Compound  Space group  Theory  Result
Lu2CoCrO6  P21/c  r2SCAN+U  cell volume V (20 atoms) 206.6 Å³
hexagonal perovskite barium nickelate  -  MACE-MPA-0 (machine-learned potential)  cell volume V (Z = 2) 136.7 Å³
InGaO$_{2}$ (indium gallium oxide)  R3m  PBE+D3  cell volume V (hexagonal axes) 185.8 Å³; number of formula units Z 3
C2 Ge1 S1 Zr4  P$\bar{6}$m2  PET-OMat-S (machine-learned potential)  cell volume V 128.8 Å³; number of formula units Z 1